- monoclinic Sr$_4$In$_3$Ge$_4$ (C2/m, No. 12): r²SCAN calculated E$_g$ 0.00 eV
- hexagonal SrNi$_2$Ge (P6$_3$/mmc, No. 194): r²SCAN calculated E$_g$ 0.00 eV
- tetragonal cesium lead bromide (CsPbBr$_3$) (I4/mcm, No. 140): GGA-PBE calculated E$_g$ 1.94 eV
- cubic La$_3$Te$_4$ (I$\bar{4}$3d, No. 220): r2SCAN+rVV10 calculated E$_g$ 0.00 eV